crystal & space group & case & method & remark & result & experimental value \\
\hline
KNaHfBr6 (potassium sodium hafnium bromide) & P-31c & - & r2SCAN+rVV10 & - & Vzz at the K nucleus -0.017 ×10²¹ V/m²; quadrupole asymmetry parameter for potassium 0.00; size of the K NMR quadrupolar coupling CQ 0.025 MHz; frequency of the uppermost K NQR line 0.012 MHz; Vzz at the Na nucleus 0.17 ×10²¹ V/m²; quadrupole asymmetry parameter for sodium 0.00 & - \\
MgCd4Se5 & I-4 & - & r2SCAN + spin-orbit coupling & - & intrinsic carrier conc. (T = 900 K) 5.4e+15 cm^-3 & - \\
SrFe(SeO4)2 & P-1 & - & r2SCAN+U and HSE06 & - & ε_inf 3.10; lattice contribution to the static dielectric constant 7.92; RI 1.76; birefringence 0.051; sub-bandgap reflectance 0.076; electronic polarizability 15.3 Å³ per formula unit & - \\
RbTl2PaTe4 (rubidium thallium protactinium telluride) & P2/m & - & r2SCAN+rVV10 shifted to the HSE06 gap & - & principal refractive index at 589 nm (axis nearly normal to the ab plane) 3.11; refractive index along the b axis at 589 nm 3.67; index of refraction at 589 nm along a principal axis tilted 9° from a 4.14 & - \\
XeF2 & P6_3/mmc & - & HSE06+D3 & - & V/N 26 Å^3/atom & - \\
BiAsTa2O8 & P-1 & - & PBEsol & - & V/N 13 Å^3/atom & - \\
BaLa4Cr4TiO15 & Cmmm & - & r2SCAN+U & - & ratio of bulk to shear moduli (K/G) 1.68; longitudinal sound velocity 7.23 km s⁻¹; speed of sound (transverse waves) 4.17 km s⁻¹; average sound velocity 4.63 km s⁻¹; θ_Debye 604 K; minimum phonon thermal conductivity 1.7 W/(m K) & - \\
Hf2ZrCu4Si4 (hafnium zirconium copper silicide) & Immm & - & r2SCAN & - & electronic density of states N(EF) with SO coupling 0.40 per eV per atom; cohesive energy Ec including the spin-orbit interaction 5.28 eV atom⁻¹ & - \\
Ba4Hf3S10 (barium hafnium sulfide) & I4/mmm & (100) slab, Ba4Hf3S10 termination above Ba4Hf3S10, from the bulk band edges & HSE06 & - & surface EA 3.9 eV & - \\
CdHgZn4Se2Te4 & P2 & - & SCAN & doubtful: it includes the strain energy of another functional's geometry & CdZn2SeTe2–HgZn2SeTe2 mixing energy (P2 endmembers as reference) 0.080 meV per atom & - \\
K2Fe3O4 (potassium iron oxide) & Ibam & - & r2SCAN+U & - & largest atomic magnetic moment 3.21 μB; saturation magnetic polarisation Js 0.00 T; energy change from FM to the most stable non-FM ordering -90 meV per magnetic atom & - \\
Cs2AgNbSe4 (cesium silver niobium selenide) & Fddd & - & r2SCAN+rVV10 & - & ratio of bulk to shear moduli (K/G) 2.68; longitudinal sound velocity 2.38 km s⁻¹; speed of sound (transverse waves) 1.19 km s⁻¹; average sound velocity 1.33 km s⁻¹; θ_Debye 122 K; minimum phonon thermal conductivity 0.25 W/(m K) & - \\
paraelectric SbSI & - & holes & r2SCAN + spin-orbit coupling & - & thermopower at 900 K for a doping level of 1e+18 cm⁻³ 775 μV K⁻¹; thermopower at 900 K for a doping level of 1e+19 cm⁻³ 577 μV K⁻¹; thermopower at 900 K for a doping level of 1e+20 cm⁻³ 380 μV K⁻¹; thermopower at 900 K for a doping level of 1e+21 cm⁻³ 190 μV K⁻¹ & - \\
BaCaSn3 & Cmce & (100) surface, ending in half a plane of Sn over 2 Ca and, on the other side, ending in half a plane of Sn over Ba2Sn4 & r2SCAN & - & average surface energy 0.68 J m-2; mean tensile surface stress τ (in-plane average) 0.7 N/m & - \\
Cu2Se (copper selenide) & C2/m & - & r2SCAN+rVV10 & - & ratio of bulk to shear moduli (K/G) 2.61; longitudinal sound velocity 3.26 km s⁻¹; speed of sound (transverse waves) 1.64 km s⁻¹; average sound velocity 1.84 km s⁻¹; θ_Debye 216 K; minimum phonon thermal conductivity 0.57 W/(m K) & Cu2Se (α, Fm-3m): Debye temperature = 235 K \\
Cs2CaYbP2 & P-4m2 & - & r2SCAN+rVV10 & - & size of the Ca NMR quadrupolar coupling CQ 2.70 MHz; frequency of the uppermost Ca NQR line 0.578 MHz; Vzz at the P nucleus 1.32 ×10²¹ V/m²; quadrupole asymmetry parameter for phosphorus 0.13 & - \\
Y2N & P-3m1 & - & r2SCAN+rVV10 & - & stiffness coefficient c11 197 GPa; stiffness coefficient c12 50.7 GPa; stiffness coefficient c13 28.2 GPa; stiffness coefficient c33 159 GPa; stiffness coefficient c44 18.4 GPa; stiffness coefficient c14 -7.6 GPa & - \\
NiAu6Zn12 intermetallic & R-3m & - & r2SCAN & - & N_3d(EF) of Ni in states/(eV·Ni atom) 0.66; N_5d(EF) of Au in states/(eV·Au atom) 0.058; N_3d(EF) of Zn in states/(eV·Zn atom) 0.005 & - \\
C10H12Br2CuN4O2 & P-1 & - & r2SCAN+rVV10 & - & N 2p orbital occupancy per atom 3.3; barycentre of the filled part of the N 2p band referenced to the valence band edge Ev -4.85 eV; H 1s orbital occupancy per atom 0.7; barycentre of the filled part of the H 1s band referenced to the valence band edge Ev -6.11 eV; Br 4p orbital occupancy per atom 5.6; barycentre of the filled part of the Br 4p band referenced to the valence band edge Ev -1.54 eV & - \\
CaP (calcium phosphide) & P-62m & at 300 K & r2SCAN & - & a-axis lattice thermal conductivity of a single 100 nm grain 5.7 W/(m K); intragranular κ_lat along the b axis (grain size 100 nm) 5.7 W/(m K); intragrain lattice thermal conductivity along c for a grain size of 100 nm 6.4 W/(m K) & - \\
MgRh5 intermetallic & Cmmm & - & r2SCAN & - & unscreened Drude plasma energy 4.71 eV; smallest eigenvalue of the unscreened plasma frequency tensor 3.51 eV; lowest plasmon frequency 8.22 eV; Q_LSP (−ε′/ε″) at 633 nm 0.67; absorptance averaged over the solar spectrum in the opaque limit 23 %; fraction of daylight transmitted by a 10-nm-thick film 12 % & - \\
Ba2PbIrO6 (barium lead iridium oxide) & C2/m & - & r2SCAN & - & antiferromagnetic-to-paramagnetic transition temperature 61 K; magnetic transition temperature from mean-field theory (MFT) 90 K; asymptotic Curie temperature -164 K; energy span of the magnon dispersion 23 meV; maximum magnon velocity 15 km s⁻¹; lowest magnon propagation speed 6.5 km s⁻¹ & - \\
ordered MgTe0.8Se0.2 & P3m1 & at 300 K & r2SCAN+rVV10 & - & phonon thermal conductivity along the a axis 8.8 W/(m K); lattice thermal conductivity along the b axis 8.8 W/(m K); κ_lat (c axis) 5.0 W/(m K) & - \\
PaPu4O10 (protactinium plutonium oxide) & I4/m & - & r2SCAN+U & - & N_6d(EF) of Pa in states/(eV·Pa atom) 0.013; N_5f(EF) of Pa in states/(eV·Pa atom) 0.097; N_6d(EF) of Pu in states/(eV·Pu atom) 0.022; N_5f(EF) of Pu in states/(eV·Pu atom) 1.59; N_2p(EF) of O in states/(eV·O atom) 0.023 & - \\